Q: What does r2SCAN give for CaSc2Ag3 [P4/mmm, tetragonal]?
A: The lightness in the CIE L*a*b* color space is 71, the CIELAB a* is 4, the yellowness (b*) is 1 and the CIELAB chroma is 4.

Q: What does r2SCAN give for GaAl5 [P-3m1]?
A: The lightness in the CIE L*a*b* color space is 96, the CIELAB a* is 0.00, the yellowness (b*) is -1 and the CIELAB chroma is 1.